{"compound": "glassy Si–Te–Se (12 at.% Si, 80 at.% Te and 8 at.% Se)", "method": "r²SCAN+rVV10", "remark": "a learned potential made the glass; this method failed its lab check; its conductivities tend to be low", "thermal conductivity at 100 K from Allen-Feldman theory [W/(m K)]": 0.123, "thermal conductivity at 150 K from Allen-Feldman theory [W/(m K)]": 0.126, "thermal conductivity at 200 K from Allen-Feldman theory [W/(m K)]": 0.128, "thermal conductivity at 250 K from Allen-Feldman theory [W/(m K)]": 0.128, "thermal conductivity at 400 K from Allen-Feldman theory [W/(m K)]": 0.129, "thermal conductivity at 500 K from Allen-Feldman theory [W/(m K)]": 0.129}
{"compound": "glassy Ge–Te–Se (15 at.% Ge, 10 at.% Te and 75 at.% Se)", "method": "r²SCAN+rVV10", "remark": "a learned potential made the glass; this method failed its lab check; its conductivities tend to be low", "thermal conductivity at 100 K from Allen-Feldman theory [W/(m K)]": 0.119, "thermal conductivity at 150 K from Allen-Feldman theory [W/(m K)]": 0.124, "thermal conductivity at 200 K from Allen-Feldman theory [W/(m K)]": 0.126, "thermal conductivity at 250 K from Allen-Feldman theory [W/(m K)]": 0.128, "thermal conductivity at 400 K from Allen-Feldman theory [W/(m K)]": 0.129, "thermal conductivity at 500 K from Allen-Feldman theory [W/(m K)]": 0.129}
{"compound": "glassy ZnGaSiGeOx (Zn:Ga:Si:Ge = 50:27:17:6)", "method": "r²SCAN+rVV10", "remark": "a learned potential made the glass; this method failed its lab check; its conductivities tend to be low", "thermal conductivity at 100 K from Allen-Feldman theory [W/(m K)]": 0.431, "thermal conductivity at 150 K from Allen-Feldman theory [W/(m K)]": 0.548, "thermal conductivity at 200 K from Allen-Feldman theory [W/(m K)]": 0.622, "thermal conductivity at 250 K from Allen-Feldman theory [W/(m K)]": 0.670, "thermal conductivity at 400 K from Allen-Feldman theory [W/(m K)]": 0.746, "thermal conductivity at 500 K from Allen-Feldman theory [W/(m K)]": 0.770}
{"compound": "glassy PbTaOx (Pb:Ta = 50:50)", "method": "r²SCAN+rVV10", "remark": "a learned potential made the glass; this method failed its lab check; its conductivities tend to be low", "thermal conductivity at 600 K from Allen-Feldman theory [W/(m K)]": 0.507}
{"compound": "glassy SiBKOx (Si:B:K = 50:30:20)", "method": "r²SCAN+rVV10", "remark": "a learned potential made the glass; this method failed its lab check; its conductivities tend to be low", "thermal conductivity at 600 K from Allen-Feldman theory [W/(m K)]": 0.766}
{"compound": "amorphous Nb57La43 oxide", "method": "r²SCAN+rVV10", "remark": "a learned potential made the glass; this method failed its lab check; its conductivities tend to be low", "thermal conductivity at 600 K from Allen-Feldman theory [W/(m K)]": 0.787}
{"compound": "glassy titanium lanthanum oxide (La/(Ti+La) = 0.08)", "method": "r²SCAN+rVV10", "remark": "a learned potential made the glass; this method failed its lab check; its conductivities tend to be low", "thermal conductivity at 600 K from Allen-Feldman theory [W/(m K)]": 1.36}
{"compound": "glassy HfLuOx (Hf:Lu = 75:25)", "method": "r²SCAN+rVV10", "remark": "a learned potential made the glass; this method failed its lab check; its conductivities tend to be low", "thermal conductivity at 600 K from Allen-Feldman theory [W/(m K)]": 0.931}
{"compound": "amorphous Hf47Si31Zr13Mg9 oxide", "method": "r²SCAN+rVV10", "remark": "a learned potential made the glass; this method failed its lab check; its conductivities tend to be low", "thermal conductivity at 600 K from Allen-Feldman theory [W/(m K)]": 0.902}
{"compound": "glassy Ge–As–Te (30 at.% Ge, 39 at.% As and 31 at.% Te)", "method": "r²SCAN+rVV10", "remark": "a learned potential made the glass; this method failed its lab check; its conductivities tend to be low", "thermal conductivity at 100 K from Allen-Feldman theory [W/(m K)]": 0.142, "thermal conductivity at 150 K from Allen-Feldman theory [W/(m K)]": 0.150, "thermal conductivity at 200 K from Allen-Feldman theory [W/(m K)]": 0.153, "thermal conductivity at 250 K from Allen-Feldman theory [W/(m K)]": 0.155, "thermal conductivity at 400 K from Allen-Feldman theory [W/(m K)]": 0.157, "thermal conductivity at 500 K from Allen-Feldman theory [W/(m K)]": 0.157}
{"compound": "amorphous Zn31Mg30In29Ga10 oxide", "method": "r²SCAN+rVV10", "remark": "a learned potential made the glass; this method failed its lab check; its conductivities tend to be low", "thermal conductivity at 600 K from Allen-Feldman theory [W/(m K)]": 0.950}
{"compound": "glassy SnSiMgOx (Sn:Si:Mg = 66:20:14)", "method": "r²SCAN+rVV10", "remark": "a learned potential made the glass; this method failed its lab check; its conductivities tend to be low", "thermal conductivity at 100 K from Allen-Feldman theory [W/(m K)]": 0.391, "thermal conductivity at 150 K from Allen-Feldman theory [W/(m K)]": 0.525, "thermal conductivity at 200 K from Allen-Feldman theory [W/(m K)]": 0.615, "thermal conductivity at 250 K from Allen-Feldman theory [W/(m K)]": 0.678, "thermal conductivity at 400 K from Allen-Feldman theory [W/(m K)]": 0.777, "thermal conductivity at 500 K from Allen-Feldman theory [W/(m K)]": 0.808}
{"compound": "amorphous Ge18Sb6Se76", "method": "r²SCAN+rVV10", "remark": "a learned potential made the glass; this method failed its lab check; its conductivities tend to be low", "thermal conductivity at 600 K from Allen-Feldman theory [W/(m K)]": 0.140}
{"compound": "amorphous Si40Al36La24 oxide", "method": "r²SCAN+rVV10", "remark": "a learned potential made the glass; this method failed its lab check; its conductivities tend to be low", "thermal conductivity at 100 K from Allen-Feldman theory [W/(m K)]": 0.380, "thermal conductivity at 150 K from Allen-Feldman theory [W/(m K)]": 0.533, "thermal conductivity at 200 K from Allen-Feldman theory [W/(m K)]": 0.643, "thermal conductivity at 250 K from Allen-Feldman theory [W/(m K)]": 0.722, "thermal conductivity at 400 K from Allen-Feldman theory [W/(m K)]": 0.858, "thermal conductivity at 500 K from Allen-Feldman theory [W/(m K)]": 0.904}
{"compound": "glassy TaTiBiOx (Ta:Ti:Bi = 50:40:10)", "method": "r²SCAN+rVV10", "remark": "a learned potential made the glass; this method failed its lab check; its conductivities tend to be low", "thermal conductivity at 600 K from Allen-Feldman theory [W/(m K)]": 0.912}
{"compound": "glassy Sb–Te–S (19 at.% Sb, 47 at.% Te and 34 at.% S)", "method": "r²SCAN+rVV10", "remark": "a learned potential made the glass; this method failed its lab check; its conductivities tend to be low", "thermal conductivity at 100 K from Allen-Feldman theory [W/(m K)]": 0.138, "thermal conductivity at 150 K from Allen-Feldman theory [W/(m K)]": 0.145, "thermal conductivity at 200 K from Allen-Feldman theory [W/(m K)]": 0.148, "thermal conductivity at 250 K from Allen-Feldman theory [W/(m K)]": 0.150, "thermal conductivity at 400 K from Allen-Feldman theory [W/(m K)]": 0.152, "thermal conductivity at 500 K from Allen-Feldman theory [W/(m K)]": 0.152}
{"compound": "glassy AlSiLaOx (Al:Si:La = 59:22:19)", "method": "r²SCAN+rVV10", "remark": "a learned potential made the glass; this method failed its lab check; its conductivities tend to be low", "thermal conductivity at 600 K from Allen-Feldman theory [W/(m K)]": 1.10}
{"compound": "amorphous Sb36Ge10Te54", "method": "r²SCAN+rVV10", "remark": "a learned potential made the glass; this method failed its lab check; its conductivities tend to be low", "thermal conductivity at 100 K from Allen-Feldman theory [W/(m K)]": 0.143, "thermal conductivity at 150 K from Allen-Feldman theory [W/(m K)]": 0.149, "thermal conductivity at 200 K from Allen-Feldman theory [W/(m K)]": 0.151, "thermal conductivity at 250 K from Allen-Feldman theory [W/(m K)]": 0.152, "thermal conductivity at 400 K from Allen-Feldman theory [W/(m K)]": 0.153, "thermal conductivity at 500 K from Allen-Feldman theory [W/(m K)]": 0.153}
{"compound": "glassy aluminum tungsten oxide (W/(Al+W) = 0.15)", "method": "r²SCAN+rVV10", "remark": "a learned potential made the glass; this method failed its lab check; its conductivities tend to be low", "thermal conductivity at 600 K from Allen-Feldman theory [W/(m K)]": 1.33}
{"compound": "glassy AlSiTiOx (Al:Si:Ti = 60:22:18)", "method": "r²SCAN+rVV10", "remark": "a learned potential made the glass; this method failed its lab check; its conductivities tend to be low", "thermal conductivity at 100 K from Allen-Feldman theory [W/(m K)]": 0.504, "thermal conductivity at 150 K from Allen-Feldman theory [W/(m K)]": 0.758, "thermal conductivity at 200 K from Allen-Feldman theory [W/(m K)]": 0.948, "thermal conductivity at 250 K from Allen-Feldman theory [W/(m K)]": 1.09, "thermal conductivity at 400 K from Allen-Feldman theory [W/(m K)]": 1.32, "thermal conductivity at 500 K from Allen-Feldman theory [W/(m K)]": 1.40}
{"compound": "glassy Si:H (5 at.% H, density 2.381 g/cm³)", "method": "r²SCAN+rVV10", "remark": "a learned potential made the glass; this method failed its lab check; its conductivities tend to be low", "thermal conductivity at 100 K from Allen-Feldman theory [W/(m K)]": 0.463, "thermal conductivity at 150 K from Allen-Feldman theory [W/(m K)]": 0.609, "thermal conductivity at 200 K from Allen-Feldman theory [W/(m K)]": 0.692, "thermal conductivity at 250 K from Allen-Feldman theory [W/(m K)]": 0.742, "thermal conductivity at 400 K from Allen-Feldman theory [W/(m K)]": 0.808, "thermal conductivity at 500 K from Allen-Feldman theory [W/(m K)]": 0.826}
{"compound": "amorphous Si81Al12B7 oxide", "method": "r²SCAN+rVV10", "remark": "a learned potential made the glass; the cells have voids; this method failed its lab check; its conductivities tend to be low", "thermal conductivity at 100 K from Allen-Feldman theory [W/(m K)]": 0.446, "thermal conductivity at 150 K from Allen-Feldman theory [W/(m K)]": 0.618, "thermal conductivity at 200 K from Allen-Feldman theory [W/(m K)]": 0.738, "thermal conductivity at 250 K from Allen-Feldman theory [W/(m K)]": 0.825, "thermal conductivity at 400 K from Allen-Feldman theory [W/(m K)]": 0.983, "thermal conductivity at 500 K from Allen-Feldman theory [W/(m K)]": 1.04}
{"compound": "glassy GePSe (atomic ratio Ge:P:Se = 20:10:70)", "method": "r²SCAN+rVV10", "remark": "a learned potential made the glass; this method failed its lab check; its conductivities tend to be low", "thermal conductivity at 600 K from Allen-Feldman theory [W/(m K)]": 0.146}
{"compound": "glassy AlZrLuOx (Al:Zr:Lu = 60:29:11)", "method": "r²SCAN+rVV10", "remark": "a learned potential made the glass; this method failed its lab check; its conductivities tend to be low", "thermal conductivity at 600 K from Allen-Feldman theory [W/(m K)]": 1.28}